Calculated properties

We ran SevenNet-l3i5 (machine-learned potential) on Se4 Ti5 (space group I4/m) and found that its volume of the conventional unit cell (Z = 2) is 333.0 Å³.
We ran DFT (r2SCAN) on Ge2 Mo1 (space group Pnma) and found that its volume of the conventional unit cell (12 atoms) is 188.4 Å³.
When Cl1 O1 Ti1 (space group Pmmn) is calculated with rev-vdW-DF2, the volume of the conventional unit cell is 96.84 Å³, the number of formula units Z is 2 and the volume per atom is 16.14 Å³.
When Bi2 Se4 Sr3 Te2 (space group R-3m) is calculated with HSE06+D3(BJ), the volume of the conventional unit cell (hexagonal axes) is 988.8 Å³ and the number of formula units Z is 3.
When Sc3As2 (space group Pnma) is calculated with DFT (r2SCAN), the volume of the conventional unit cell (Z = 4) is 411.4 Å³ and the volume per atom is 20.57 Å³.
We ran rigid-ion Morse (force field) on Al2 O5 Sn1 (space group Cmcm) and found that its volume of the conventional unit cell is 345.3 Å³ and its number of atoms in the cell is 32.
We ran hybrid DFT (HSE06) on Li3AlP2 (space group Ibam) and found that its volume of the conventional unit cell (Z = 4) is 392.9 Å³ and its volume per atom is 16.37 Å³.
We ran DFT (r2SCAN) on Gd2 Hf2 O7 (space group Fd-3m) and found that its volume of the conventional unit cell (Z = 8) is 1169 Å³.